First-principles data

At the r²SCAN+U level, FePO4 in P-1, #2 shows a nearest-neighbour bond length d(P–O) of 1.52 Å and a nearest-neighbour bond length d(Fe–O) of 1.88 Å.

At the DFT (r2SCAN) level, WRh2Pd4 in C2/m shows a nearest-neighbour bond length d(Rh–Pd) of 2.67 Å, a nearest-neighbour bond length d(W–Rh) of 2.68 Å and a minimum Pd–Pd interatomic distance of 2.71 Å.

According to DFT (r2SCAN), SrMgIn3 in I-4m2 has a minimum In–In interatomic distance of 2.81 Å, a nearest-neighbour bond length d(Mg–In) of 2.93 Å and a nearest-neighbour bond length d(Sr–In) of 3.61 Å.

At the DFT (r2SCAN) level, Mg5Zn2In4 in Pbam, #55 shows a nearest-neighbour bond length d(Zn–In) of 2.78 Å, a nearest-neighbour bond length d(Mg–Zn) of 2.79 Å and a nearest-neighbour bond length d(Mg–In) of 3.09 Å.

According to DFT (r2SCAN), Ir2Al8Ge in C2/m, #12 has a minimum Al–Al interatomic distance of 2.40 Å, a nearest-neighbour bond length d(Ir–Al) of 2.54 Å and a nearest-neighbour bond length d(Al–Ge) of 2.56 Å.

According to DFT (r2SCAN), Sr3In7Ga4 in C2/m has a nearest-neighbour bond length d(In–Ga) of 2.75 Å and a nearest-neighbour bond length d(Sr–Ga) of 3.36 Å.

According to DFT (r2SCAN), CaLa5Y6 in C2/m has a minimum La–La interatomic distance of 3.59 Å, a nearest-neighbour bond length d(La–Y) of 3.65 Å, a minimum Y–Y interatomic distance of 3.67 Å and a nearest-neighbour bond length d(Ca–La) of 3.71 Å.

According to DFT (r2SCAN), LaMgPtAl in Amm2, #38 has a nearest-neighbour bond length d(Pt–Al) of 2.64 Å, a nearest-neighbour bond length d(Mg–Pt) of 2.70 Å and a nearest-neighbour bond length d(La–Pt) of 2.83 Å.

At the r²SCAN+U level, Mn2Fe3Nb(PO4)6 in R3, #146 shows a nearest-neighbour bond length d(P–O) of 1.51 Å, a nearest-neighbour bond length d(Fe–O) of 1.91 Å, a nearest-neighbour bond length d(Nb–O) of 1.91 Å and a nearest-neighbour bond length d(Mn–O) of 2.17 Å.

According to DFT (r2SCAN), YRuP in Pnma, #62 has a nearest-neighbour bond length d(Ru–P) of 2.41 Å and a nearest-neighbour bond length d(Y–P) of 2.87 Å.

According to DFT (r2SCAN), NbFeP in Pnma, #62 has a nearest-neighbour bond length d(Fe–P) of 2.23 Å and a nearest-neighbour bond length d(Nb–P) of 2.58 Å.

According to r²SCAN+rVV10, Fr2YbCl4 in I4/mmm, #139 has a nearest-neighbour bond length d(Yb–Cl) of 2.67 Å and a nearest-neighbour bond length d(Fr–Cl) of 3.50 Å.

At the DFT (r2SCAN) level, Sc4AuInC2 in P-6m2, #187 shows a nearest-neighbour bond length d(Sc–C) of 2.28 Å, a nearest-neighbour bond length d(Sc–Au) of 2.92 Å and a nearest-neighbour bond length d(Sc–In) of 3.21 Å.

According to r²SCAN+rVV10, Mg2ZnTe3 in Cc, #9 has a nearest-neighbour bond length d(Zn–Te) of 2.65 Å and a nearest-neighbour bond length d(Mg–Te) of 2.77 Å.

According to DFT (r2SCAN), Mg6AlSn in P4/mmm, #123 has a nearest-neighbour bond length d(Mg–Al) of 3.07 Å, a minimum Mg–Mg interatomic distance of 3.07 Å and a nearest-neighbour bond length d(Mg–Sn) of 3.12 Å.

According to DFT (r2SCAN), Li2Mg3TiO6 in C2/m, #12 has a nearest-neighbour bond length d(Ti–O) of 1.97 Å, a nearest-neighbour bond length d(Mg–O) of 2.03 Å and a nearest-neighbour bond length d(Li–O) of 2.09 Å.